| Compound | Space group | Method | Remark | Result |
|---|---|---|---|---|
| tetragonal GeSiO4 | I41md, No. 109 | rigid-ion Morse (force field) | - | unit cell volume 213.5 Å³; number of formula units Z 4 |
| tetragonal U2RhIn8 | P4/mmm, No. 123 | PET-OMat-S (machine-learned potential) | not the ground state | unit cell volume 264.7 Å³; number of atoms in the cell 11 |
| orthorhombic Ti3SnO8 | C222, No. 21 | BEEF-vdW | - | unit cell volume (Z = 2) 300.3 Å³ |
| tetragonal Fe4RuIrAl6 | I4/mmm, No. 139 | HSE06 | doubtful | unit cell volume 317.5 Å³; number of atoms in the cell 24 |